Simulation summary

r²SCAN run on VSe2, I substituting for Se in a sheet, 4.17% I (remark: doubtful) finished: work function = 5.1 eV